At the DFT-HSE06 level, KMnBi (P4/nmm) shows an electronic permittivity of 8.27, a refractive index of 2.88, a birefringence of 0.516, a reflectance below the gap of 0.234 and an electronic polarisability of 15.5 Å³ per formula unit.
At the r²SCAN and r²SCAN+rVV10 level, Ge₃Te₂Se (P3m1) shows an electronic permittivity of 33.5, an ionic permittivity of 54.0, a refractive index of 5.79, a birefringence of 0.654, a reflectance below the gap of 0.498 and an electronic polarisability of 33.6 Å³ per formula unit.
At the DFT-HSE06 level, BiAuCaSr (F4̄3m) shows an electronic permittivity of 28.7, a refractive index of 5.36, a birefringence of 0.000, a reflectance below the gap of 0.470 and an electronic polarisability of 24.8 Å³ per formula unit.